SrCaCdP2 (Cmc2_1) | r2SCAN+rVV10 | density-of-states mass of conduction electrons: 0.57 m_e | conduction band effective density of states Nc at 300 K: 1.1e+19 cm⁻³ | energy difference between the first and second conduction bands: 0.65 eV | effective mass of holes: 0.56 m_e | mh* (DOS): 0.76 m_e | effective DOS Nv (T = 300 K): 1.7e+19 cm⁻³
Sr3Si2As4 (C2/c) | r2SCAN+rVV10 | density-of-states mass of conduction electrons: 0.63 m_e | conduction band effective density of states Nc at 300 K: 1.3e+19 cm⁻³ | energy difference between the first and second conduction bands: 0.89 eV | effective mass of holes: 0.68 m_e | mh* (DOS): 0.93 m_e | effective DOS Nv (T = 300 K): 2.2e+19 cm⁻³
C9H13N4NdO9 (P-1) | r2SCAN+rVV10 | density-of-states mass of conduction electrons: 9.7 m_e | conduction band effective density of states Nc at 300 K: 7.6e+20 cm⁻³ | energy difference between the first and second conduction bands: 0.21 eV | effective mass of holes: 4.2 m_e | mh* (DOS): 7.3 m_e | effective DOS Nv (T = 300 K): 5e+20 cm⁻³
Rb6HCl2F3 (C2/m) | r2SCAN+rVV10 | density-of-states mass of conduction electrons: 1.9 m_e | conduction band effective density of states Nc at 300 K: 6.4e+19 cm⁻³ | energy difference between the first and second conduction bands: 0.52 eV | effective mass of holes: 8.4 m_e | mh* (DOS): 10 m_e | effective DOS Nv (T = 300 K): 8.3e+20 cm⁻³
K2BeS2 (Ibam) | DFT (r2SCAN) | density-of-states mass of conduction electrons: 0.37 m_e | conduction band effective density of states Nc at 300 K: 5.6e+18 cm⁻³ | energy difference between the first and second conduction bands: 0.75 eV | effective mass of holes: 2.1 m_e | mh* (DOS): 2.8 m_e | effective DOS Nv (T = 300 K): 1.2e+20 cm⁻³
RbAg(NO3)2 (P2_1/c) | DFT (r2SCAN) | density-of-states mass of conduction electrons: 2.5 m_e | conduction band effective density of states Nc at 300 K: 1e+20 cm⁻³ | energy difference between the first and second conduction bands: 0.00 eV | effective mass of holes: 11 m_e | mh* (DOS): 11 m_e | effective DOS Nv (T = 300 K): 8.9e+20 cm⁻³
Cs2MnCl5 (I4mm) | r2SCAN+U+rVV10 | density-of-states mass of conduction electrons: 4.0 m_e | conduction band effective density of states Nc at 300 K: 2e+20 cm⁻³ | energy distance to the next-lowest conduction band with the same spin orientation: 4.15 eV | exchange splitting between the conduction band minima of the two spin channels: 2.45 eV | effective mass of holes: 2.1 m_e | mh* (DOS): 1.3 m_e
Sr2GaSiP (P2_1/m) | r2SCAN+rVV10 | density-of-states mass of conduction electrons: 1.6 m_e | conduction band effective density of states Nc at 300 K: 4.9e+19 cm⁻³ | energy difference between the first and second conduction bands: 0.00 eV | effective mass of holes: 0.26 m_e | mh* (DOS): 0.46 m_e | effective DOS Nv (T = 300 K): 7.9e+18 cm⁻³
LiAg2Br2Cl (Cmc2_1) | r2SCAN+rVV10 | density-of-states mass of conduction electrons: 0.34 m_e | conduction band effective density of states Nc at 300 K: 5.1e+18 cm⁻³ | energy difference between the first and second conduction bands: 1.64 eV | effective mass of holes: 1.9 m_e | mh* (DOS): 2.4 m_e | effective DOS Nv (T = 300 K): 9.3e+19 cm⁻³
Li6PbI8 (Fm-3m) | r2SCAN+rVV10 | density-of-states mass of conduction electrons: 1.2 m_e | conduction band effective density of states Nc at 300 K: 3.1e+19 cm⁻³ | energy difference between the first and second conduction bands: 0.81 eV | effective mass of holes: 1.3 m_e | mh* (DOS): 4.8 m_e | effective DOS Nv (T = 300 K): 2.6e+20 cm⁻³
PbThTe3 (P21/m) | r2SCAN+rVV10 | density-of-states mass of conduction electrons: 2.0 m_e | conduction band effective density of states Nc at 300 K: 6.9e+19 cm⁻³ | energy difference between the first and second conduction bands: 0.01 eV | effective mass of holes: 0.70 m_e | mh* (DOS): 0.68 m_e | effective DOS Nv (T = 300 K): 1.4e+19 cm⁻³
C12H16F4O4 (P-1) | r2SCAN+rVV10 | density-of-states mass of conduction electrons: 7.0 m_e | conduction band effective density of states Nc at 300 K: 4.7e+20 cm⁻³ | energy difference between the first and second conduction bands: 0.14 eV | effective mass of holes: 32 m_e | mh* (DOS): 16 m_e | effective DOS Nv (T = 300 K): 1.6e+21 cm⁻³
MgZnSi2O6 (C2/c) | DFT (r2SCAN) | density-of-states mass of conduction electrons: 0.48 m_e | conduction band effective density of states Nc at 300 K: 8.3e+18 cm⁻³ | energy difference between the first and second conduction bands: 2.36 eV | effective mass of holes: 7.9 m_e | mh* (DOS): 11 m_e | effective DOS Nv (T = 300 K): 9e+20 cm⁻³
MgV2Rh3Sb3 (Cc) | DFT (r2SCAN) | density-of-states mass of conduction electrons: 1.3 m_e | conduction band effective density of states Nc at 300 K: 3.6e+19 cm⁻³ | energy difference between the first and second conduction bands: 0.29 eV | effective mass of holes: 2.9 m_e | mh* (DOS): 6.0 m_e | effective DOS Nv (T = 300 K): 3.7e+20 cm⁻³
Na3ScU2N6 (C2/m) | DFT (r2SCAN) | density-of-states mass of conduction electrons: 8.6 m_e | conduction band effective density of states Nc at 300 K: 6.4e+20 cm⁻³ | energy difference between the first and second conduction bands: 0.34 eV | effective mass of holes: 1.5 m_e | mh* (DOS): 3.5 m_e | effective DOS Nv (T = 300 K): 1.6e+20 cm⁻³
NaZn3F7 (C2/c) | DFT (r2SCAN) | density-of-states mass of conduction electrons: 0.51 m_e | conduction band effective density of states Nc at 300 K: 9.2e+18 cm⁻³ | energy difference between the first and second conduction bands: 2.87 eV | effective mass of holes: 1.8 m_e | mh* (DOS): 2.1 m_e | effective DOS Nv (T = 300 K): 7.6e+19 cm⁻³